compound & space group & theory & remark & mh* (harmonic average over directions) [m0] \\
\hline
orthorhombic Ag2POF5 & Imm2 & GGA-PBEsol & doubtful & 7.119 \\